Calculated properties

## fcc Cu(100)/orthorhombic AgCu<sub>2</sub>PS<sub>4</sub>(010)
r²SCAN+rVV10 results
remark: this method failed a lab check: work of separation
work of separation: 1.25 J/m²